## Sr-La-Zn compound SrLaZn10 (Pmmm)
r²SCAN results
Re(ε) at 633 nm: -3.2
ε″(633 nm): 27

## Y-Zr-Cu compound YZr2Cu6 (P6/mmm)
r²SCAN results
Re(ε) at 633 nm: -16
ε″(633 nm): 16